Ir3CrLa2As4 in P-4m2; DFT-r2SCAN; ⟨V_Bader⟩(La): 20.7 Å³; ⟨V_Bader⟩(Cr): 13.0 Å³; ⟨V_Bader⟩(Ir): 21.3 Å³; ⟨V_Bader⟩(As): 17.9 Å³
InCuP4 in F222, (010)-oriented surface; DFT-r2SCAN; surface energy γ: 0.89 J m-2